Calculated properties

## cobalt nickel silicide (CoNiSi$_4$) (space group R$\bar{3}$m)
r²SCAN results
mean net atomic charge of Co from Bader analysis: -1.14 e
mean net atomic charge of Ni from Bader analysis: -1.09 e
mean net atomic charge of Si from Bader analysis: 0.56 e

## lutetium iron oxide (Lu$_2$Fe$_2$O$_7$) (space group Fd$\bar{3}$m)
r2SCAN+U results
mean net atomic charge of Lu from Bader analysis: 2.24 e
mean net atomic charge of Fe from Bader analysis: 2.00 e
mean net atomic charge of O from Bader analysis: -1.21 e

## BeGeAsP (space group I2$_1$2$_1$2$_1$)
r²SCAN results
mean net atomic charge of Be from Bader analysis: 1.59 e
mean net atomic charge of Ge from Bader analysis: 0.63 e
mean net atomic charge of As from Bader analysis: -1.01 e
mean net atomic charge of P from Bader analysis: -1.20 e

## Cr(SO$_4$)F (space group P$\bar{1}$)
r2SCAN+U results
mean net atomic charge of Cr from Bader analysis: 2.05 e
mean net atomic charge of S from Bader analysis: 4.13 e
mean net atomic charge of O from Bader analysis: -1.37 e
mean net atomic charge of F from Bader analysis: -0.70 e

## Cs3NaU2S6 (space group C2/m)
r2SCAN+rVV10 results
mean net atomic charge of Cs from Bader analysis: 0.79 e
mean net atomic charge of Na from Bader analysis: 0.87 e
mean net atomic charge of U from Bader analysis: 2.11 e
mean net atomic charge of S from Bader analysis: -1.24 e

## strontium copper aluminum germanide (Sr$_2$Cu$_4$AlGe$_3$) (space group P$\bar{4}$m2)
r²SCAN results
mean net atomic charge of Sr from Bader analysis: 1.36 e
mean net atomic charge of Cu from Bader analysis: -0.52 e
mean net atomic charge of Al from Bader analysis: 1.10 e
mean net atomic charge of Ge from Bader analysis: -0.58 e

## ruthenium copper phosphide (Ru$_6$CuP$_4$) (space group P$\bar{6}$m2)
r²SCAN results
mean net atomic charge of Ru from Bader analysis: 0.09 e
mean net atomic charge of Cu from Bader analysis: 0.43 e
mean net atomic charge of P from Bader analysis: -0.24 e

## EuH$_2$SiO$_4$ (space group I$\bar{4}$2d)
r²SCAN results
mean net atomic charge of Eu from Bader analysis: 1.65 e
mean net atomic charge of H from Bader analysis: 0.64 e
mean net atomic charge of Si from Bader analysis: 3.30 e
mean net atomic charge of O from Bader analysis: -1.56 e